Compound & Space group & Theory & Result \\
\hline
AlPSe4 & P-42c & r2SCAN+rVV10 shifted to the HSE06 gap & refractive index at long wavelengths 2.40; electronic permittivity 5.76; refractive index at 589 nm 2.56; birefringence at long wavelengths 0.043; birefringence at 589 nm 0.023; onset of direct absorption at 1 per μm 2.92 eV \\
C5H3AgN6 & P21/c & r2SCAN+rVV10 shifted to the HSE06 gap & refractive index at long wavelengths 1.98; electronic permittivity 3.93; refractive index at 589 nm 2.08; birefringence at long wavelengths 0.491; birefringence at 589 nm 0.604; Abbe number 10 \\